| Formula | Space group | Case | Functional | Remark | Result |
|---|---|---|---|---|---|
| (013)-oriented Au2 P4 Sr1 surface | Fddd, No. 70 | top layer half a plane of SrAu2, then P, from the bulk band edges | r²SCAN | - | surface electron affinity χ 3.87 eV |
| P1 S4 Sc1 | - | neutral vacancy on the sulfur sublattice (V_{S}) (site 4 of 4) in a sheet, 36-atom supercell | LDA | doubtful | electron affinity χ 4.85 eV |